Calculated properties

Pa<sub>2</sub>N<sub>3</sub>F (C2/m) was studied in r2SCAN, where its volume per atom equals 13.6 Å^3/atom.